DFT results

Crystal & Space group & Case & Method & Remark & Result \\
\hline
bixbyite In2O3 & Ia-3 & complex formed by C replacing O and Sn replacing In & HSE06 & C_O–Sn_In(+7) has rearranged away from the named sites; C_O–Sn_In(+7) may not be converged & total spin moment for q = +7 0 Bohr magnetons \\
Cs2KFeF6 double perovskite & - & - & HSE06 & - & electronic dielectric constant 2.25; refractive index 1.50; Δn 0.000; sub-bandgap reflectance 0.040; αel 13.0 Å³ per formula unit \\